Calculated properties

compound	symmetry	system	theory	result
CoNiPt$_2$	P4/mmm, tetragonal	-	PBEsol	electrical resistivity due to phonon scattering at 300 K along the least resistive direction 4.10 μΩ·cm; mean spin polarization of the phonon-limited electrical conductivity 70 %; magnitude of the mean phonon-limited current spin polarization 70 %; maximum spin polarization of the phonon-limited current over all directions 71 %
V$_2$B$_3$	Cmcm, orthorhombic	spin-orbit: if heavy	r2SCAN	electrical resistivity due to phonon scattering at 300 K along the least resistive direction 10.65 μΩ·cm; resistivity anisotropy ρ$_{max}$/ρ$_{min}$ 1.57; r2SCAN Ziman electron-phonon resistivity at 77 K, SOC-corrected where applicable 0.48 μΩ·cm; temperature coefficient of the phonon-limited resistivity at 300 K (r2SCAN, with any spin-orbit correction) 0.489 % per K; Drude relaxation time at 300 K (r2SCAN, with any spin-orbit correction) 17.8 fs; r2SCAN plasma energy including any spin-orbit correction 4.60 eV
CoNi$_2$Ga$_2$Ge	Cmmm, orthorhombic	-	r2SCAN	electrical resistivity due to phonon scattering at 300 K along the least resistive direction 3.59 μΩ·cm
Sc$_4$GaO	Cmcm, orthorhombic	-	r2SCAN	electrical resistivity due to phonon scattering at 300 K along the least resistive direction 78.21 μΩ·cm